formula  space group  measured  theory  result
RbSrPS4  P21/m  -  r²SCAN+rVV10  effective hole mass parallel to b 0.49 m₀; hole effective mass at 2° from the a axis 6.5 m₀; valence-band hole effective mass at an angle of 2° to the reciprocal axis c* 44 m₀
Ag₅F₁₂Ni₂  C2/m  -  r²SCAN+U  hole effective mass at 16° from the a axis 9.5 m₀; effective hole mass parallel to b 13 m₀; valence-band hole effective mass at an angle of 16° to the reciprocal axis c* 31 m₀
Cl₆Fe₂LiRb  P1  -  r²SCAN+U+rVV10  hole effective mass at 8° from the a axis 4.9 m₀; hole effective mass at 17° from the c axis 18 m₀; effective mass of holes at 17° to the ac-plane normal 45 m₀
NaZn(OH)₃·3H₂O  P1̄  -  r²SCAN+rVV10  hole effective mass at 21° from the a axis 2.7 m₀; hole mass along an axis tilted 3° from [11̄0] 6.0 m₀
At₂Ca₂Se  R3̄m  -  r²SCAN+rVV10  basal-plane hole effective mass 0.69 m₀; m*_h,∥c 1.9 m₀
CuAu-type CuInTe₂  -  CuInTe2 (I-42d): hole mass = 0.85 m_e (in the basal plane, from free carrier effects, infrared reflectivity), hole mass = 0.66 m_e (along c, from free carrier effects, infrared reflectivity)  r²SCAN+rVV10  basal-plane hole effective mass 0.55 m₀; m*_h,∥c 0.55 m₀
BrCl₈Pa₂  C2/m  -  r²SCAN+rVV10  m*_h,∥c 6.8 m₀; hole effective mass perpendicular to the bc plane 46 m₀
C₆H₈BrN  Pnma  -  r²SCAN+rVV10  a-axis hole effective mass 24 m₀; effective hole mass parallel to b 34 m₀